First-principles data

## Sc2InN3 in #164, lattice fixed to that of Sc2GaN3
r2SCAN results
static dielectric constant: 29.0